First-principles data

At the r²SCAN level, LiVO2(TeO3) (P212121) shows a NLO coefficient d_powder of 2.45 pm/V, a largest second-harmonic generation d coefficient for all-parallel polarisations of 3.35 pm/V and a Miller's delta of 0.063 pm/V.
At the r²SCAN level, Zn₂TaN₃ (Cmc2₁) shows a NLO coefficient d_powder of 11.1 pm/V, a largest second-harmonic generation d coefficient for all-parallel polarisations of 22.8 pm/V and a Miller's delta of 0.072 pm/V.
According to r²SCAN, SrAlSi₅O₂N₇ (P1) has a NLO coefficient d_powder of 1.47 pm/V, a largest second-harmonic generation d coefficient for all-parallel polarisations of 2.65 pm/V and a Miller's delta of 0.083 pm/V.
According to r²SCAN, BaAgAuGeS₄ (C2) has a NLO coefficient d_powder of 18.4 pm/V, a largest second-harmonic generation d coefficient for all-parallel polarisations of 33.0 pm/V and a Miller's delta of 0.129 pm/V.
At the r²SCAN level, Cu₂Al₂Te₃Se (C2) shows a NLO coefficient d_powder of 21.0 pm/V, a largest second-harmonic generation d coefficient for all-parallel polarisations of 33.5 pm/V and a Miller's delta of 0.055 pm/V.
At the r²SCAN level, TlSb₄F₁₃ (I-4) shows a NLO coefficient d_powder of 0.18 pm/V, a largest second-harmonic generation d coefficient for all-parallel polarisations of 0.25 pm/V and a Miller's delta of 0.033 pm/V.
At the r²SCAN level, MgBeSe2 (Cm) shows a NLO coefficient d_powder of 2.77 pm/V, a largest second-harmonic generation d coefficient for all-parallel polarisations of 5.20 pm/V and a Miller's delta of 0.046 pm/V.
At the r²SCAN level, ZrAuIn (F-43m) shows a NLO coefficient d_powder of 360 pm/V, a largest second-harmonic generation d coefficient for all-parallel polarisations of 492 pm/V, an optical refractive index of 4.55 and a Miller's delta of 0.047 pm/V.
According to r²SCAN, RbIO₃ (R3m) has a NLO coefficient d_powder of 8.46 pm/V, a largest second-harmonic generation d coefficient for all-parallel polarisations of 11.4 pm/V and a Miller's delta of 0.682 pm/V.
At the r²SCAN level, CuAlSnSe₄ (I-4) shows a NLO coefficient d_powder of 70.0 pm/V, a largest second-harmonic generation d coefficient for all-parallel polarisations of 95.6 pm/V and a Miller's delta of 0.184 pm/V.
According to r²SCAN, Ag2HgSiSe2S2 (C2) has a NLO coefficient d_powder of 61.1 pm/V, a largest second-harmonic generation d coefficient for all-parallel polarisations of 98.8 pm/V and a Miller's delta of 0.207 pm/V.
According to r²SCAN, Cu2CdGeS4 (I-42m) has a NLO coefficient d_powder of 41.3 pm/V, a largest second-harmonic generation d coefficient for all-parallel polarisations of 56.4 pm/V and a Miller's delta of 0.113 pm/V.